Crystal	Space group	Case	Method	Transition level above valence band (-1/-3) [eV]	Transition level below conduction band (-1/-3) [eV]
Ba2BiInS5	Cmc21	Bi vacancy	HSE06	1.17	1.10